Calculated properties

| crystal | symmetry | system | method | remark | result |
|---|---|---|---|---|---|
| At₂Er₂Si | P-3m1, #164 | - | HSE06 hybrid DFT | 4f levels left out | theoretical direct gap Eg^dir 0.92 eV |
| Al₂Br₇K | P2₁/c, #14 | (001) slab, Al termination above Br, from the bulk band edges | r2SCAN+rVV10 | - | surface IP 7.39 eV |
| EuO₆V₂ | C2/m, #12 | - | r2SCAN meta-GGA | - | magnetization M 0.78 Bohr magnetons per atom |
| TbMnO3 | Pnma | - | r2SCAN+U | - | manganese electric field gradient (Vzz) -0.94 ×10²¹ V/m²; asymmetry parameter of the electric field gradient at Mn 0.51; modulus of the manganese nuclear quadrupole coupling e²Qq/h 7.53 MHz; maximum manganese nuclear quadrupole resonance (NQR) frequency 2.16 MHz |
| orthorhombic perovskite lanthanum gallate | - | (001) in-plane biaxial strain of +1.5% | r2SCAN+D4 | - | lowest ω_opt(Γ) (< 0 if imaginary) 77.43 cm⁻¹; relative permittivity εr (electronic contribution, averaged over directions) 4.623; polarization-averaged long-wavelength refractive index 2.150 |
| Al₈Au₄CaSi | P4mm, #99 | - | r2SCAN meta-GGA | - | electronic density of states N(EF) with SO coupling 0.26 per eV per atom |
| Ag2VO2(AsO4) | P-1 | F on O's site, site 2i at 0.17 1.0 0.26 | HSE06 hybrid DFT | - | (0/1+) CTL above the VBM 1.83 eV; (0/1+) CTL below the CBM 1.08 eV; (1−/0) CTL above the VBM 2.20 eV; (1−/0) CTL below the CBM 0.71 eV |
| NiO₄ScZn | C2/c, #15 | absolute temperature 600 K | r2SCAN+U | - | median free path of the heat carriers 48 nm; median vg of heat-carrying phonons 3.6 km/s; median lifetime of heat-carrying phonons 12 ps |
| Cd₂PbS₃ | C2/c, #15 | - | r2SCAN meta-GGA | - | cell volume per atom 22.4 Å^3/atom |
| ordered Cs₀.₅Rb₁.₅MgPb | Pm, #6 | - | r2SCAN meta-GGA | - | me* 0.13 m_e |
| Li₂Ca₅(CO₃)₆·2H₂O | Pc, #7 | (100) slab | r2SCAN+rVV10 | from the mean of two unlike faces | surface semilocal EA 0.29 eV; surface semilocal IP 5.95 eV |
| Mo₃Ta | Fm-3m, #225 | - | rev-vdW-DF2 | - | electronic density of states near the Fermi level (within about 0.2 eV) 0.503 states/eV per atom; average electron speed at the Fermi level 6.812 10⁵ m/s |
| indium(I) iodide | Cmcm, #63 | - | r2SCAN+rVV10 | - | effective mass of holes in the c direction 0.12 m_e; hole effective mass along a 0.42 m_e; mh* (∥ b) 0.68 m_e |
| ordered Sn₀.₃Si₀.₇ | I-4m2, #119 | +1.5% uniaxial strain parallel to [110] | DFT (PBEsol) | - | cell volume per atom 23.9 Å^3/atom |
| InPd₂Zn | Fm-3m, #225 | - | PET-OMAD-S (machine-learned potential) | - | lowest ω_opt(Γ) (< 0 if imaginary) 115.2 cm⁻¹ |
| ScAs(100) [Fm-3m]/BaSnO₃(100) [Pm-3m] | - | - | r2SCAN+rVV10 | - | shortest film–substrate distance 2.27 Å; interface dipole Δ 0.506 eV |